Task: estimate the r2SCAN+rVV10 result for YSc4Sb5 [Immm, orthorhombic].
Answer: E above hull 14 meV per atom, atomization energy per atom 4.69 eV per atom, DOS at the Fermi level 0.14 per eV per atom, unenhanced Sommerfeld coefficient γ 3.2 mJ/(mol K²), ρ_calc 5.59 g/cc and formation energy per atom including spin-orbit coupling -1.173 eV per atom

Task: estimate the r²SCAN result for LaNiIrGa2 [P4/nmm, tetragonal].
Answer: E above hull 2 meV per atom, atomization energy per atom 4.98 eV per atom, DOS at the Fermi level 0.49 per eV per atom, unenhanced Sommerfeld coefficient γ 5.75 mJ/(mol K²), ρ_calc 9.76 g/cc and formation energy per atom including spin-orbit coupling -0.697 eV per atom

Q: What does PBEsol+DMFT give for Zr2NbAuN [P4/mmm, tetragonal]?
A: The γ is 7.435 mJ/(mol K²).

Q: What does r²SCAN give for Y2NiPtAl4 [Amm2]?
A: The E above hull is 10 meV per atom, the atomization energy per atom is 4.99 eV per atom, the DOS at the Fermi level is 0.35 per eV per atom, the unenhanced Sommerfeld coefficient γ is 6.64 mJ/(mol K²), the ρ_calc is 6.07 g/cc and the formation energy per atom including spin-orbit coupling is -0.868 eV per atom.